When tetragonal silver indium aluminum telluride (Ag$_2$InAlTe$_4$) in No. 82 is calculated with hybrid DFT (HSE06), the calculated direct gap E$_g$^dir is 1.52 eV, the calculated band gap with SOC is 1.30 eV and the calculated minimum direct band gap with spin-orbit coupling is 1.30 eV.

When Mg2Cd3Se5 in R-3m is calculated with PET-OMAD-S (machine-learned potential), the atomic volume is 21.6 A^3/atom.

We ran DFT (r2SCAN) on hexagonal intermetallic Fe$_2$Ni$_7$ in No. 189 and found that its reflectance at 450 nm is 66 %, its reflectance at 550 nm is 66 %, its reflectance at 633 nm is 66 % and its reflectance at 650 nm is 67 %.

We ran BEEF-vdW on cubic intermetallic LiYPdPb in No. 216 and found that its atomic volume is 20.4 A^3/atom.